First-principles data

compound  symmetry  functional  result
ordered HgTe0.5S0.5  No. 166  DFT (LDA)  unit cell volume (hexagonal axes) 276.2 Å³; number of atoms in the cell 12; volume per atom 23.02 Å³
Li3NiMn3O8  P-1  r²SCAN+U  unit cell volume (Z = 1) 140.5 Å³
Fe3Ni5  P4/mmm  EAM (force field)  unit cell volume (8 atoms) 83.52 Å³
NiFeV6  No. 200  MACE-MPA-0 (machine-learned potential)  conventional cell volume 98.51 Å³; number of formula units Z 1; volume per atom 12.31 Å³